DFT results

Calculations on GaTi3N2 in P63/mmc with r2SCAN, harmonic, at constant volume yield a harmonic heat capacity at 298 K by r2SCAN of 117.6 J/(mol K). Calculations on PtRh3Mn4 in I4/mmm with r2SCAN, harmonic, at constant volume yield a harmonic heat capacity at 298 K by r2SCAN of 188.0 J/(mol K). With r2SCAN, harmonic, at constant volume, we obtain for NiLa3 in Pnma a harmonic heat capacity at 298 K by r2SCAN of 98.4 J/(mol K). Calculations on SnMgN2 in R-3m with r2SCAN, harmonic, at constant volume yield a harmonic heat capacity at 298 K by r2SCAN of 76.4 J/(mol K).